Computed values

r²SCAN run on La2Ni4GaSb3 (P-4m2) finished: interband ε2 (0.5 eV) = 45, interband ε2 (0.75 eV) = 30, interband ε2 (1 eV) = 19, interband ε2 (1.25 eV) = 17, interband ε2 (1.5 eV) = 15, interband ε2 (2 eV) = 15